Calculated properties

crystal	symmetry	method	unit cell volume [Å³]	number of atoms in the cell
IrVO4	Cmcm, #63	hybrid DFT (HSE06)	295.7	24